Simulation summary

- barium indium selenide Ba2In2Se5 [Pna21, #33]: r2SCAN+rVV10 unit cell volume (36 atoms) 1150 Å³
- CuAlTeSe [I212121, #24]: r2SCAN+rVV10 unit-cell volume 386.2 Å³, number of formula units Z 4